[r2SCAN] VRuIr2 (space group Ama2): imaginary part of the interband dielectric function at 0.5 eV = 102, imaginary part of the interband dielectric function at 0.75 eV = 55, imaginary part of the interband dielectric function at 1 eV = 35, imaginary part of the interband dielectric function at 1.25 eV = 43, imaginary part of the interband dielectric function at 1.5 eV = 46, imaginary part of the interband dielectric function at 2 eV = 47
[r2SCAN] YZr₂Cu₄Ge₄ (space group No. 71): volume per atom = 16.3 Å³ per atom
[r2SCAN] Ti₂Pd/O-terminated diamond (001) Schottky junction: interfacial energy σ = -5.21 J/m²
[r2SCAN+rVV10] C₁₈H₁₈INOS (space group No. 2): EFG Vzz (O) = 16.6 ×10²¹ V/m², O quadrupolar asymmetry parameter ηQ = 0.58, magnitude of CQ(O) = 10.3 MHz, highest pure quadrupole resonance frequency of oxygen = 2.92 MHz, EFG Vzz (N) = -5.40 ×10²¹ V/m², N quadrupolar asymmetry parameter ηQ = 0.19
[r2SCAN+rVV10] tetragonal BAsO₄ (100)/tetragonal NaMgAs (001): work of separation per unit area = 0.25 J/m², shortest interatomic distance across the interface = 2.27 Å, interface dipole potential step ΔV = 1.59 eV
[r2SCAN+U] Cu₅MnO₄ (space group No. 12): magnetic moment per atom = 0.00 Bohr magnetons per atom
[r2SCAN] BaAu₆Sn₈ (space group No. 148): free-carrier plasma frequency = 3.54 eV, Fermi velocity vF (rms) = 5.56 ×10⁵ m/s, product of electrical resistivity ρ and carrier mean free path λ = 23.3 ×10⁻¹⁶ Ω m², lowest free-carrier plasma energy = 3.35 eV, maximum plasma frequency = 3.64 eV, product of resistivity and electron mean free path along the most favourable axis = 23.0 ×10⁻¹⁶ Ω m²
[r2SCAN+U] Gd₂Cu(SeO₃)₄ (space group No. 14): magnitude of CQ(Cu) = 42.8 MHz, highest pure quadrupole resonance frequency of copper = 21.5 MHz
[r2SCAN + SOC] Ag₂HgSiTeSe₃ (space group No. 8), holes (remark: The undoped crystal's own electrons and holes change the coefficient by 10 μV/K or more up to 10¹⁹ per cm³ at 600 K and up to 10²⁰ at 900 K, and the second set's often at heavier doping and lower temperature too. Those values, of which some even have their sign reversed, hang on the gap, and on giving electrons and holes the same relaxation time. r2SCAN usually makes a gap too narrow. HSE06 gives these bands a gap of 0.81 eV): peak thermoelectric power factor per relaxation time at 300 K = 16 ×10¹⁰ W/(m K² s), peak thermoelectric power factor per relaxation time at 600 K = 31 ×10¹⁰ W/(m K² s), peak thermoelectric power factor per relaxation time at 900 K = 42 ×10¹⁰ W/(m K² s)
[strained cells' levels (r2SCAN, without spin-orbit coupling)] Tl₂SiTe₃ (space group No. 14), temperature: 600, bands: hse06, carriers: electrons, doping: 19: deformation potential Ξ of the conduction band = 0.4 eV
[r2SCAN+rVV10] rhombohedral As (0001)/hexagonal TaSi₂ (101̄0): work of separation per unit area = 1.54 J/m², shortest interatomic distance across the interface = 2.42 Å, interfacial contact potential = 0.67 eV
[RPBE] Cu₂ZnHfS₄ (space group No. 121), (001) surface: DFT-RPBE adsorption energy E_ads of H = 1.17 eV